1. triclinic Zr<sub>2</sub>Hg<sub>3</sub>Cs<sub>2</sub>S<sub>8</sub> (P-1, No. 2): MACE-MPA-0+D3(BJ) (machine-learned potential) volume of the unit cell 439.5 Å³, number of formula units Z 1
2. LiAlS2 (P3m1): PET-OMat-S (machine-learned potential) volume of the unit cell 80.42 Å³, number of atoms in the cell 4, volume per atom 20.10 Å³
3. orthorhombic AlZnNO (Pca2<sub>1</sub>, No. 29): PBEsol volume of the unit cell 176.3 Å³, number of formula units Z 4
4. monoclinic Sn<sub>2</sub>S<sub>3</sub>Se (P2<sub>1</sub>/m, No. 11): r2SCAN+D3(BJ) volume of the unit cell 287.1 Å³, number of atoms in the cell 12
5. Sr3In (Immm): r2SCAN volume of the unit cell 349.0 Å³, number of formula units Z 2
6. FeCo2Pd (P-6m2): EAM (force field) volume of the unit cell (4 atoms) 49.21 Å³, volume per atom 12.30 Å³
7. AuAg9InBi (Amm2): PBEsol volume of the unit cell 432.6 Å³, number of formula units Z 2
8. rhombohedral CoPb<sub>2</sub>TeO<sub>6</sub> (R-3, No. 148): PBEsol volume of the unit cell (hexagonal axes) 380.6 Å³, number of formula units Z 3
9. rhombohedral SnTi<sub>2</sub>SrO<sub>6</sub> (R3m, No. 160): r2SCAN volume of the unit cell (hexagonal axes) 369.3 Å³, number of atoms in the cell 30
10. rhombohedral Al<sub>2</sub>In<sub>3</sub>As<sub>4</sub>P (R3m, No. 160): PBE volume of the unit cell (hexagonal axes) 793.1 Å³, number of formula units Z 3
11. orthorhombic MnCaNCl (Pmmn, No. 59): r2SCAN volume of the unit cell (Z = 2) 136.2 Å³
12. monoclinic GaNi<sub>2</sub>S<sub>3</sub> (Cc, No. 9): PBEsol volume of the unit cell 399.4 Å³, number of formula units Z 4, volume per atom 16.64 Å³